Computed values

With r²SCAN+rVV10, we obtain for Rb2H4TeO6 in #15 a monolayer EA of 1.84 eV, a layer thickness z_max − z_min from atomic coordinates of 4.06 Å, an interlayer distance in the bulk crystal of 4.47 Å and a nearest atom-pair distance across the interlayer gap of 1.67 Å. With DFT-r2SCAN, we obtain for RbSrPdF6 in #74 a ΔEf of -2.78 eV per atom. With DFT-HSE06, we obtain for the chalcostibite CuSbS2(001) surface (top layer Sb, then S, from the bulk band edges) a surface ionization potential (IP) of 4.92 eV. In experiments on CuSbS2 (Pnma), the surface ionisation energy is 4.98 eV (surface cleaned in vacuo, no thermal treatment, Sb- and S-rich surface, XPS). Calculations on a disordered solid solution of VAlO3 in #15 with DFT-HSE06 yield a calculated bandgap energy of 2.51 eV. Calculations on Mg3Hg4Se2Te5 in #160 (uniaxial strain ε = +0.8% along [0001]) with BEEF-vdW yield a volume per atom of 34.6 Å^3/atom. Calculations on AlN in #225 with HSE06+D3 yield a calculated bandgap energy of 6.44 eV. Measurements on AlN (wurtzite, P63mc) find a band gap of 6.0 eV (300 K). Calculations on Zn5Ga3Al3 in #160 with DFT-r2SCAN yield a magnetic moment of 0.00 μ_B/atom. Calculations on CaYMgAl in #216 with DFT-r2SCAN yield a first-neighbor distance r(Ca–Al) of 3.24 Å, a first-neighbor distance r(Ca–Mg) of 3.24 Å and a first-neighbor distance r(Y–Mg) of 3.24 Å. Calculations on TaWRh6 in #123 with DFT-r2SCAN yield an imaginary part of the dielectric constant due to interband transitions at 0.5 eV of 13, an imaginary part of the dielectric constant due to interband transitions at 0.75 eV of 29, an imaginary part of the dielectric constant due to interband transitions at 1 eV of 44, an imaginary part of the dielectric constant due to interband transitions at 1.25 eV of 42, an imaginary part of the dielectric constant due to interband transitions at 1.5 eV of 45 and an imaginary part of the dielectric constant due to interband transitions at 2 eV of 44. With DFT-r2SCAN, we obtain for MnAu3Zn2 in #123 (remark: metallic, and in good metals electrons carry most of the heat) a Pugh's ratio B/G of 5.19, a longitudinal acoustic velocity of 3.48 km s⁻¹, a S-wave velocity VS of 1.36 km s⁻¹, a Debye-averaged speed of sound of 1.54 km s⁻¹, a Debye temperature θD of 183 K and a lower limit of lattice thermal conductivity of 0.54 W m⁻¹ K⁻¹. Calculations on Ca-site Li (Li_Ca) in Ca9CdO10 in #12 (Wyck. 2a, frac. coords. 0 0 0) with r²SCAN with HSE06 band edges (remark: further charges may be stable) yield a charge-state transition level (−1/0) referenced to the VBM of 1.03 eV and a charge-state transition level (−1/0) under the CBM of 4.06 eV. Calculations on Pt2Cu5Ga in Pbam with DFT-r2SCAN yield an avg. Bader charge (Pt) of -0.80 e, an avg. Bader charge (Cu) of 0.19 e and an avg. Bader charge (Ga) of 0.67 e.